Formula; Space group; System; Method; Remark; Result; lab value
tausonite (STO); -; -; SCAN; -; calculated band gap E_g 2.28 eV; band gap 3.3 eV (cubic perovskite, indirect, approximate)
Zr2RhZn; P4/mmm; -; r2SCAN; metallic, and in good metals electrons carry most of the heat; "bulk modulus divided by modulus of rigidity 3.91; longitudinal acoustic velocity 4.82 km/s; transverse wave speed c_T 2.11 km/s; Debye sound velocity v_D 2.38 km/s; T_Debye 270 K; κ_L,min 0.73 W/(m·K)"; -
lithium hexafluorotantalate; Fm-3m; -; r2SCAN; -; "electron effective mass for density of states calculations 25 mₑ; N_c at 300 K 3.1e+21 per cm³; E_CB2 − E_CB1 0.00 eV; effective mass of holes 4.3 mₑ; density of states effective mass of holes 19 mₑ; effective DOS N_v (T = 300 K) 2e+21 per cm³"; -
PbGeO4; I-4m2; -; PBEsol; -; "C33 196.0 GPa; C44 28.25 GPa; Poisson's ratio (Voigt–Reuss–Hill average) 0.378; longitudinal sound speed in the polycrystalline material 5.039 km/s; aggregate shear-wave velocity V_S 2.231 km/s; Θ_D (elastic) 316.7 K"; -
NaCo2InF8; Cmmm; -; r2SCAN+U shifted to the HSE06 gap; -; "direct absorption edge (α = 1 μm⁻¹) 5.51 eV; calculated energy difference ΔE (absorption onset minus band gap) 1.31 eV; direct absorption edge (α = 10 μm⁻¹) 6.70 eV; coefficient of direct absorption for 589 nm light 0.00 per μm; ideal PCE at 0.5 μm absorber thickness (direct transitions only) 0.0 %"; -
WRu4Al3; I4/mmm; -; r2SCAN; -; "ε″ (interband, 3 eV) 26; ε″ (interband, 5 eV) 10"; -
Ba4PtO6; R-3c; (01-12) surface; r2SCAN; -; surface energy σ 0.90 J m-2; -
BaNiP; Cmce; -; r2SCAN; -; density 5.59 g/cm³; -
Ba3InBi3; P63/m; -; r2SCAN+rVV10; -; "abs(C_Q) for In 471 MHz; highest-frequency In NQR line 78.6 MHz; electric field gradient V_zz at Bi 63.3 ×10²¹ V/m²; electric field gradient asymmetry η at the bismuth nucleus 0.37; abs(C_Q) for Bi 645 MHz; highest-frequency Bi NQR line 106 MHz"; -
AgGaSiSe4; I-4; V(Si) defect; HSE06; further charges may be stable; "(+2/0) charge transition level above the VBM 0.79 eV; (+2/0) charge transition level below the CBM 1.86 eV; (0/-1) charge transition level above the VBM 1.48 eV; (0/-1) charge transition level below the CBM 1.17 eV; (-1/-2) charge transition level above the VBM 1.89 eV; (-1/-2) charge transition level below the CBM 0.75 eV"; -
In(001)/Y3Ge4(001) interface, lattice match 2; -; -; r2SCAN+rVV10; -; "interface separation energy 1.48 J m-2; shortest nearest-neighbour distance across the interface 2.77 Å; ΔΦ (In relative to Y3Ge4) 1.13 eV"; -
CePtAl2; Cmcm; (001) surface, Al-terminated, with CePt beneath; r2SCAN; -; scalar surface stress ½ Tr f (positive if tensile) 1.4 N/m; -
strontium ferrite; P63/mmc; -; HSEsol; -; "cell parameter a 5.832 Å; c 22.793 Å"; a = 5.86, c = 23.03 Å (magnetoplumbite, 298 K)
Ca2N2S; C2/c; -; SevenNet-0 (machine-learned potential); "doubtful; without LO-TO splitting"; ω_max(Γ) 1451 cm^-1; -
non-crystalline Hf-doped TiO2 (23 cation % Hf); -; -; r2SCAN+rVV10; a learned potential made the glass; "vibrational specific heat (harmonic, T = 100 K) 0.181 kJ/(kg K); vibrational specific heat (harmonic, T = 150 K) 0.291 kJ/(kg K); vibrational specific heat (harmonic, T = 200 K) 0.380 kJ/(kg K); vibrational specific heat (harmonic, T = 250 K) 0.448 kJ/(kg K); vibrational specific heat (harmonic, T = 300 K) 0.497 kJ/(kg K); vibrational specific heat (harmonic, T = 400 K) 0.561 kJ/(kg K)"; -
K4MnRu4(CO3)8·8H2O; P-1; -; r2SCAN+U+rVV10; -; "E_hull 3 meV atom⁻¹; density 2.93 g/cm³"; -
rock-salt calcium sulphide; -; (110) surface, CaS-terminated, with CaS beneath, from the bulk band edges; r2SCAN; -; surface electron affinity 2.32 eV; -
SrPtSb; P63/mmc; -; r2SCAN+rVV10; -; DOS at E_F 0.53 per eV per atom; -
YNi2Tl; Pmma; -; r2SCAN; -; (ρλ)_max (worst transport axis) 17.4 ×10⁻¹⁶ Ω m²; -
Ca2Al3Ga5; Pm; -; PET-OMAD-S (machine-learned potential); without LO-TO splitting; ω_max(Γ) 341 cm^-1; -
K2Mg2O3; P21/c; -; HSE06; -; calculated band gap E_g 4.63 eV; -
CeUSbN2; I4mm; -; r2SCAN; -; maximum spin moment within an atomic sphere 1.05 μ_B; -
Ba3PdBi2; Pnma; -; r2SCAN+rVV10 shifted to the HSE06 gap; -; "real part of the refractive index for E ∥ a at 589 nm 4.36; refractive index n along [010] at λ = 589 nm 3.69; n_c(589 nm) 4.09"; -
Mg3Rh2Ga4; C2/m; -; r2SCAN; -; "elastic tensor component C11 157 GPa; elastic tensor component C12 44.7 GPa; elastic tensor component C13 64.4 GPa; elastic tensor component C22 206 GPa; elastic tensor component C23 97.3 GPa; elastic tensor component C33 141 GPa"; -
epsilon-tricopper antimonide; -; V(Sb)⁰ defect, Sb-rich; r2SCAN; -; ΔM_tot 0.0 μ_B; -
CuCrZrS4; P2/m; -; r2SCAN; -; "electron effective mass for density of states calculations 1.3 mₑ; N_c at 300 K 3.6e+19 per cm³; separation between the lowest conduction band and the next one of the same spin 0.07 eV; effective mass of holes 0.56 mₑ; density of states effective mass of holes 0.79 mₑ; effective DOS N_v (T = 300 K) 1.8e+19 per cm³"; -
PdSb2O6; P42/mnm; at T = 600 K; r2SCAN; -; "50% thermal conductivity accumulation frequency 88 cm^-1; 90% thermal conductivity accumulation frequency 193 cm^-1"; -
C2H6CdCl2N10; P21/c; -; r2SCAN+rVV10; -; "occupation n_4d per Cd atom 10; band center ε_4d − E_VBM of occupied Cd states -6.43 eV; occupation n_2p per C atom 2.0; band center ε_2p − E_VBM of occupied C states -6.66 eV; occupation n_2p per N atom 3.5; band center ε_2p − E_VBM of occupied N states -5.08 eV"; -
Hg2P2O7·2H2O; P-1; In(Hg) defect, 2i site, fractional coordinates 0.26, 0.64, 0.26, in equilibrium with the competing phases the host would decompose into; r2SCAN with HSE06 band edges; further charges may be stable; formation energy ΔE_f with the Fermi level at the center of the bandgap 0.13 eV; -
ScNiCuSi2; I-4m2; (103) surface, Ni-terminated, with Si beneath; r2SCAN; -; vacuum work function 4.55 eV; -
P4/mmm PdHg(101) on Pnna GeAsSe(001); -; -; r2SCAN+rVV10; this method failed a lab check: work of separation; interface separation energy 0.65 J m-2; -
rutile stannic oxide; P42/mnm; Cd(Sn) defect; HSE06; further charges may be stable; "0–0 transition energy for electron capture starting from charge state -1 1.53 eV; lattice relaxation energy for electron capture by the -1 charge state 0.62 eV; avg. phonon energy (e⁻ capture at q = -1) 69 meV; lower bound on the HR factor for electron capture at charge -1 9.0; classical barrier for nonradiative electron capture in the -1 charge state 0.33 eV; luminescence band maximum for radiative capture of an electron by the defect with charge -1 0.90 eV"; -